Computed values

Ag3Au (Pmmm) by r2SCAN => density of states at the Fermi level with spin-orbit coupling 0.27 per eV per atom